Simulation summary

rhombohedral Zn₂PBr [R3m, No. 160], nanosheet, 3L; PBE+D3(BJ); cleaving energy: 0.3 J/m²
monoclinic ordered MoS₀.₅Se₁.₅ [P2/m, No. 10], nanosheet, 1L nanosheet; PET-MAD-S 1.6+D3(BJ) (machine-learned potential); cleaving energy: 0.4 J/m²